{"compound": "NbVGe4", "space_group": "C2/m", "method": "r2SCAN meta-GGA", "energy above the convex hull [meV per atom]": 127, "atomization energy per atom [eV/atom]": 4.59, "electronic DOS g(EF) [per eV per atom]": 0.35, "unrenormalized Sommerfeld coefficient γ0 [mJ/(mol K²)]": 4.92, "crystallographic density Dx [g/cm³]": 7.80}
{"compound": "La2RhAgZn4", "space_group": "Amm2", "method": "r2SCAN meta-GGA", "energy above the convex hull [meV per atom]": 46, "atomization energy per atom [eV/atom]": 3.20, "electronic DOS g(EF) [per eV per atom]": 0.50, "unrenormalized Sommerfeld coefficient γ0 [mJ/(mol K²)]": 9.44, "crystallographic density Dx [g/cm³]": 7.76}
{"compound": "Ni5Rh4Zn", "space_group": "C2/m", "method": "r2SCAN meta-GGA", "energy above the convex hull [meV per atom]": 64, "atomization energy per atom [eV/atom]": 4.67, "electronic DOS g(EF) [per eV per atom]": 1.03, "unrenormalized Sommerfeld coefficient γ0 [mJ/(mol K²)]": 24.3, "crystallographic density Dx [g/cm³]": 10.41}
{"compound": "NiRh2In3", "space_group": "P-3m1", "method": "r2SCAN meta-GGA", "energy above the convex hull [meV per atom]": 62, "atomization energy per atom [eV/atom]": 4.15, "electronic DOS g(EF) [per eV per atom]": 0.50, "unrenormalized Sommerfeld coefficient γ0 [mJ/(mol K²)]": 7.08, "crystallographic density Dx [g/cm³]": 10.47}
{"compound": "Co3NiSi4", "space_group": "R3", "method": "r2SCAN meta-GGA", "energy above the convex hull [meV per atom]": 13, "atomization energy per atom [eV/atom]": 5.15, "electronic DOS g(EF) [per eV per atom]": 0.41, "unrenormalized Sommerfeld coefficient γ0 [mJ/(mol K²)]": 7.68, "crystallographic density Dx [g/cm³]": 6.79}
{"compound": "UFeSi", "space_group": "Pnma", "method": "r2SCAN meta-GGA", "energy above the convex hull [meV per atom]": 0.0, "atomization energy per atom [eV/atom]": 5.29, "electronic DOS g(EF) [per eV per atom]": 0.74, "unrenormalized Sommerfeld coefficient γ0 [mJ/(mol K²)]": 5.25, "crystallographic density Dx [g/cm³]": 10.77, "DFT+SOC formation energy [eV/atom]": -0.385}
{"compound": "Mg2Ir3Sn2", "space_group": "R-3m", "method": "r2SCAN meta-GGA", "energy above the convex hull [meV per atom]": 47, "atomization energy per atom [eV/atom]": 4.83, "electronic DOS g(EF) [per eV per atom]": 0.49, "unrenormalized Sommerfeld coefficient γ0 [mJ/(mol K²)]": 8.12, "crystallographic density Dx [g/cm³]": 11.56, "DFT+SOC formation energy [eV/atom]": -0.332}
{"compound": "Rb3CaCe2Se6", "space_group": "C2/m", "method": "r2SCAN+rVV10", "energy above the convex hull [meV per atom]": 0.0, "atomization energy per atom [eV/atom]": 4.40, "electronic DOS g(EF) [per eV per atom]": 0.91, "unrenormalized Sommerfeld coefficient γ0 [mJ/(mol K²)]": 25.8, "crystallographic density Dx [g/cm³]": 4.58}
{"compound": "Zn4Ga4Al", "space_group": "I4/mmm", "method": "r2SCAN meta-GGA", "energy above the convex hull [meV per atom]": 95, "atomization energy per atom [eV/atom]": 2.22, "electronic DOS g(EF) [per eV per atom]": 0.33, "unrenormalized Sommerfeld coefficient γ0 [mJ/(mol K²)]": 6.93, "crystallographic density Dx [g/cm³]": 6.60}
{"compound": "Pt5ZnAs", "space_group": "P4/mmm", "method": "r2SCAN meta-GGA", "energy above the convex hull [meV per atom]": 0.0, "atomization energy per atom [eV/atom]": 5.03, "electronic DOS g(EF) [per eV per atom]": 0.46, "unrenormalized Sommerfeld coefficient γ0 [mJ/(mol K²)]": 7.56, "crystallographic density Dx [g/cm³]": 16.9, "DFT+SOC formation energy [eV/atom]": -0.315}
{"compound": "Sc2ZrIr9", "space_group": "P4/mmm", "method": "r2SCAN meta-GGA", "energy above the convex hull [meV per atom]": 10, "atomization energy per atom [eV/atom]": 7.19, "electronic DOS g(EF) [per eV per atom]": 1.04, "unrenormalized Sommerfeld coefficient γ0 [mJ/(mol K²)]": 29.4, "crystallographic density Dx [g/cm³]": 17.41, "DFT+SOC formation energy [eV/atom]": -0.694}
{"compound": "La2YNi9", "space_group": "R-3m", "method": "r2SCAN meta-GGA", "energy above the convex hull [meV per atom]": 10, "atomization energy per atom [eV/atom]": 4.77, "electronic DOS g(EF) [per eV per atom]": 0.71, "unrenormalized Sommerfeld coefficient γ0 [mJ/(mol K²)]": 20.0, "crystallographic density Dx [g/cm³]": 8.41}
{"compound": "Li2Cu2HfTe4", "space_group": "C2/m", "method": "r2SCAN+rVV10", "energy above the convex hull [meV per atom]": 66, "atomization energy per atom [eV/atom]": 3.83, "electronic DOS g(EF) [per eV per atom]": 0.10, "unrenormalized Sommerfeld coefficient γ0 [mJ/(mol K²)]": 2.16, "crystallographic density Dx [g/cm³]": 6.52, "DFT+SOC formation energy [eV/atom]": -0.684}
{"compound": "ordered Ag3Ga0.5Al0.5", "space_group": "P4/mmm", "method": "r2SCAN meta-GGA", "energy above the convex hull [meV per atom]": 48, "atomization energy per atom [eV/atom]": 2.95, "electronic DOS g(EF) [per eV per atom]": 0.29, "unrenormalized Sommerfeld coefficient γ0 [mJ/(mol K²)]": 2.76, "crystallographic density Dx [g/cm³]": 9.20}
{"compound": "Co2Al9", "space_group": "P21/c", "method": "r2SCAN meta-GGA", "energy above the convex hull [meV per atom]": 0.0, "atomization energy per atom [eV/atom]": 4.08, "electronic DOS g(EF) [per eV per atom]": 0.23, "unrenormalized Sommerfeld coefficient γ0 [mJ/(mol K²)]": 5.9, "crystallographic density Dx [g/cm³]": 3.71, "measured": "cohesive energy = 3.88 eV per atom (monoclinic, derived from measured formation enthalpy and elemental cohesive energies), density = 3.572 g/cm³ (X-ray)"}
{"compound": "Ba4Pd", "space_group": "P2/m", "method": "r2SCAN+rVV10", "energy above the convex hull [meV per atom]": 0.0, "atomization energy per atom [eV/atom]": 2.94, "electronic DOS g(EF) [per eV per atom]": 0.48, "unrenormalized Sommerfeld coefficient γ0 [mJ/(mol K²)]": 5.70, "crystallographic density Dx [g/cm³]": 4.15}
{"compound": "HoPt", "space_group": "Pnma", "method": "r2SCAN meta-GGA", "remark": "4f levels left out", "energy above the convex hull [meV per atom]": 0.0, "electronic DOS g(EF) [per eV per atom]": 0.52, "unrenormalized Sommerfeld coefficient γ0 [mJ/(mol K²)]": 2.46, "crystallographic density Dx [g/cm³]": 13.93, "DFT+SOC formation energy [eV/atom]": -1.406, "measured": "formation enthalpy = -243.5 kJ/mol (298 K, high temperature calorimetry)"}
{"compound": "Rh4Pt5", "space_group": "I4/mmm", "method": "r2SCAN meta-GGA", "energy above the convex hull [meV per atom]": 5, "atomization energy per atom [eV/atom]": 5.60, "electronic DOS g(EF) [per eV per atom]": 1.48, "unrenormalized Sommerfeld coefficient γ0 [mJ/(mol K²)]": 31.41, "crystallographic density Dx [g/cm³]": 17.42, "DFT+SOC formation energy [eV/atom]": -0.025}
{"compound": "La2Pt5Cu5", "space_group": "Pmmm", "method": "r2SCAN meta-GGA", "energy above the convex hull [meV per atom]": 2, "atomization energy per atom [eV/atom]": 5.33, "electronic DOS g(EF) [per eV per atom]": 0.41, "unrenormalized Sommerfeld coefficient γ0 [mJ/(mol K²)]": 11.6, "crystallographic density Dx [g/cm³]": 12.84, "DFT+SOC formation energy [eV/atom]": -0.672}
{"compound": "Ca4Cu3Zn", "space_group": "Pmm2", "method": "r2SCAN meta-GGA", "energy above the convex hull [meV per atom]": 4, "atomization energy per atom [eV/atom]": 2.83, "electronic DOS g(EF) [per eV per atom]": 0.61, "unrenormalized Sommerfeld coefficient γ0 [mJ/(mol K²)]": 11.60, "crystallographic density Dx [g/cm³]": 3.56}
{"compound": "LaTa2Al4", "space_group": "I4/mmm", "method": "r2SCAN meta-GGA", "energy above the convex hull [meV per atom]": 75, "atomization energy per atom [eV/atom]": 5.23, "electronic DOS g(EF) [per eV per atom]": 0.62, "unrenormalized Sommerfeld coefficient γ0 [mJ/(mol K²)]": 10.22, "crystallographic density Dx [g/cm³]": 7.49, "DFT+SOC formation energy [eV/atom]": -0.348}
{"compound": "Ba2ZnGa3Ge4", "space_group": "P-4m2", "method": "r2SCAN meta-GGA", "energy above the convex hull [meV per atom]": 57, "atomization energy per atom [eV/atom]": 3.38, "electronic DOS g(EF) [per eV per atom]": 0.22, "unrenormalized Sommerfeld coefficient γ0 [mJ/(mol K²)]": 5.3, "crystallographic density Dx [g/cm³]": 6.17}
{"compound": "CaLaSe2", "space_group": "P4/mmm", "method": "r2SCAN+rVV10", "energy above the convex hull [meV per atom]": 49, "atomization energy per atom [eV/atom]": 5.22, "electronic DOS g(EF) [per eV per atom]": 0.34, "unrenormalized Sommerfeld coefficient γ0 [mJ/(mol K²)]": 3.24, "crystallographic density Dx [g/cm³]": 5.16}
{"compound": "ScRuPtAl", "space_group": "Pmmm", "method": "r2SCAN meta-GGA", "energy above the convex hull [meV per atom]": 17, "atomization energy per atom [eV/atom]": 5.93, "electronic DOS g(EF) [per eV per atom]": 0.18, "unrenormalized Sommerfeld coefficient γ0 [mJ/(mol K²)]": 1.72, "crystallographic density Dx [g/cm³]": 10.08, "DFT+SOC formation energy [eV/atom]": -1.015}
{"compound": "Au4Zn5", "space_group": "I4/mmm", "method": "r2SCAN meta-GGA", "energy above the convex hull [meV per atom]": 51, "atomization energy per atom [eV/atom]": 2.51, "electronic DOS g(EF) [per eV per atom]": 0.23, "unrenormalized Sommerfeld coefficient γ0 [mJ/(mol K²)]": 4.95, "crystallographic density Dx [g/cm³]": 13.24, "DFT+SOC formation energy [eV/atom]": -0.176}
{"compound": "Ca2RhIr3Si4", "space_group": "P-4m2", "method": "r2SCAN meta-GGA", "energy above the convex hull [meV per atom]": 51, "atomization energy per atom [eV/atom]": 5.94, "electronic DOS g(EF) [per eV per atom]": 0.42, "unrenormalized Sommerfeld coefficient γ0 [mJ/(mol K²)]": 10.0, "crystallographic density Dx [g/cm³]": 8.67, "DFT+SOC formation energy [eV/atom]": -0.971}
{"compound": "ScZr8", "space_group": "I4/mmm", "method": "r2SCAN meta-GGA", "energy above the convex hull [meV per atom]": 88, "atomization energy per atom [eV/atom]": 5.44, "electronic DOS g(EF) [per eV per atom]": 1.49, "unrenormalized Sommerfeld coefficient γ0 [mJ/(mol K²)]": 31.68, "crystallographic density Dx [g/cm³]": 6.12}
{"compound": "Ca2Zn3Ga4Sn", "space_group": "P-4m2", "method": "r2SCAN meta-GGA", "energy above the convex hull [meV per atom]": 51, "atomization energy per atom [eV/atom]": 2.69, "electronic DOS g(EF) [per eV per atom]": 0.19, "unrenormalized Sommerfeld coefficient γ0 [mJ/(mol K²)]": 4.5, "crystallographic density Dx [g/cm³]": 5.60, "DFT+SOC formation energy [eV/atom]": -0.367}
{"compound": "K2NbI8", "space_group": "C2/m", "method": "r2SCAN+rVV10", "energy above the convex hull [meV per atom]": 111, "atomization energy per atom [eV/atom]": 2.64, "electronic DOS g(EF) [per eV per atom]": 0.19, "unrenormalized Sommerfeld coefficient γ0 [mJ/(mol K²)]": 4.8, "crystallographic density Dx [g/cm³]": 3.83}
{"compound": "Sc8Ag", "space_group": "I4/mmm", "method": "r2SCAN meta-GGA", "energy above the convex hull [meV per atom]": 95, "atomization energy per atom [eV/atom]": 3.87, "electronic DOS g(EF) [per eV per atom]": 1.03, "unrenormalized Sommerfeld coefficient γ0 [mJ/(mol K²)]": 21.96, "crystallographic density Dx [g/cm³]": 3.63}
{"compound": "RbK2(CO3)2", "space_group": "R-3m", "method": "r2SCAN meta-GGA", "energy above the convex hull [meV per atom]": 29, "atomization energy per atom [eV/atom]": 4.89, "electronic DOS g(EF) [per eV per atom]": 0.51, "unrenormalized Sommerfeld coefficient γ0 [mJ/(mol K²)]": 13.3, "crystallographic density Dx [g/cm³]": 2.47}
{"compound": "Y2RhTe", "space_group": "R3m", "method": "r2SCAN+rVV10", "energy above the convex hull [meV per atom]": 105, "atomization energy per atom [eV/atom]": 5.39, "electronic DOS g(EF) [per eV per atom]": 0.61, "unrenormalized Sommerfeld coefficient γ0 [mJ/(mol K²)]": 5.76, "crystallographic density Dx [g/cm³]": 6.46, "DFT+SOC formation energy [eV/atom]": -1.125}